Computed values

At the r2SCAN meta-GGA level, BaIrF6 (R-3m) shows a cell volume V (hexagonal axes) of 352.3 Å³ and a number of atoms in the cell of 24.
At the DFT (PBE) level, CdBiS2Cl (Pnma, #62) shows a cell volume V of 497.8 Å³ and a number of formula units Z of 4.
According to r2SCAN meta-GGA, Al3CuCa3Ge2 (P-62m, #189) has a unit-cell volume of 182.2 Å³, a number of atoms in the cell of 9 and a volume per atom of 20.24 Å³.
According to r2SCAN meta-GGA, Al4Pd2CaSrSi2 (C2, #5) has a unit cell volume of 381.4 Å³ and a number of formula units Z of 2.
According to r²SCAN+rVV10, AlCa2Sr (P4/mmm, #123) has a unit cell volume of 146.4 Å³ and a number of atoms in the cell of 4.
According to PET-MAD-S 1.6 (machine-learned potential), Au2Al (Cmc21) has a volume of the unit cell (12 atoms) of 206.1 Å³.
According to MACE-MPA-0 (machine-learned potential), Cu2STe (Cm, #8) (remark: doubtful) has a unit cell volume of 170.7 Å³, a number of atoms in the cell of 8 and a volume per atom of 21.34 Å³.
According to PET-OMat-S+D3(BJ) (machine-learned potential), Ga2SeS (P-6m2, #187) has a unit cell volume of 183.3 Å³ and a number of atoms in the cell of 8.
According to r²SCAN+rVV10, Zr2Ba3S6 (R-3c, #167) has a cell volume V (hexagonal axes) of 1678 Å³ and a number of formula units Z of 6.
According to r2SCAN meta-GGA, Al12Mo (Im-3, #204) has a conventional cell volume of 426.9 Å³ and a number of atoms in the cell of 26.
According to r2SCAN meta-GGA, Al2Be2CaN4 (P-3m1, #164) has a unit-cell volume (Z = 1) of 87.30 Å³.
According to HSEsol, GaLi3 (Fm-3m, #225) has a conventional cell volume (16 atoms) of 251.1 Å³.
According to r2SCAN meta-GGA, SnZn2SiAs4 (I-42m, #121) has a unit-cell volume of 371.7 Å³, a number of formula units Z of 2 and a volume per atom of 23.23 Å³.
According to DFT (PBEsol), InCo2U (Fm-3m, #225) has a volume of the unit cell of 253.8 Å³ and a number of formula units Z of 4.
At the DFT (PBEsol) level, InAlAu2O4 (R-3m, #166) shows a conventional cell volume (hexagonal axes) of 306.0 Å³ and a number of formula units Z of 3.
According to DFT (PBEsol), MoAl (Cmme) has a cell volume V of 123.4 Å³, a number of atoms in the cell of 8 and a volume per atom of 15.42 Å³.
According to PET-OMat-S (machine-learned potential), CuRhIr2 (P4mm, #99) has a unit cell volume of 55.27 Å³ and a number of atoms in the cell of 4.
At the r2SCAN meta-GGA level, InNi8Ca3 (R3m, #160) shows a unit cell volume (hexagonal axes, 36 atoms) of 525.7 Å³.
At the HSE06 hybrid DFT level, Mo3TaNb2 (P4mm, #99) shows a unit cell volume of 99.16 Å³ and a number of formula units Z of 1.
According to r²SCAN+D3(BJ)-ATM, InCu2 (R3m, #160) has a conventional cell volume (hexagonal axes, 9 atoms) of 138.0 Å³.
According to PET-OMAD-S (machine-learned potential), AlGa3P2As2 (Cm, #8) has a volume of the conventional unit cell of 343.2 Å³ and a number of atoms in the cell of 16.
According to r²SCAN+U+rVV10, alpha-divanadium pentoxide (Pmmn, #59) has a volume of the conventional unit cell (14 atoms) of 172.9 Å³.
According to r2SCAN meta-GGA, Bi4O4I3Br (Pm, #6) has a unit cell volume of 306.5 Å³ and a number of formula units Z of 1.
At the OFR2 level, AlY3O (Pm-3m, #221) shows a conventional cell volume of 102.9 Å³ and a number of atoms in the cell of 5.